crystal	space group	theory	remark	result
Ti₆CuAl	Pm-3, no. 200	r2SCAN	-	conventional cell volume 127.7 Å³; number of atoms in the cell 8
silicon carbide	R3m, no. 160	rev-vdW-DF2	-	cell volume (hexagonal axes) 180.7 Å³; number of formula units Z 6; volume per atom 15.06 Å³
Ti₅CuSb₃	P6₃/mcm, no. 193	r2SCAN	-	unit-cell volume (18 atoms) 314.6 Å³
TaRh₆Ga	P4/mmm, no. 123	r2SCAN	-	cell volume V 113.4 Å³; number of formula units Z 1; volume per atom 14.17 Å³
orthorhombic lanthanum tantalate	-	PET-OMAD-S+D3(BJ) (machine-learned potential)	-	unit cell volume (24 atoms) 330.4 Å³; volume per atom 13.77 Å³
MnPa₂O₆	P-3m1, no. 164	r²SCAN+U	-	volume of the unit cell 115.2 Å³; number of formula units Z 1
YCrSi	P4/nmm, no. 129	PBEsol	not the ground state; doubtful	cell volume V (6 atoms) 105.0 Å³
Al₆In₂N	Fm-3m, no. 225	PBEsol	-	conventional cell volume (Z = 4) 604.5 Å³
iodine pentafluoride	I4, no. 79	r²SCAN+rVV10	-	cell volume 173.3 Å³; number of atoms in the cell 12
ThMgAu₂Al	P4/nmm, no. 129	r2SCAN	-	cell volume V 213.3 Å³; number of atoms in the cell 10
LuZnF₅	C2/c, no. 15	r2SCAN	-	unit cell volume (Z = 4) 416.1 Å³
Dy₂(CO₃)₃	I2₁3, no. 199	r2SCAN	-	volume of the unit cell 752.6 Å³; number of atoms in the cell 56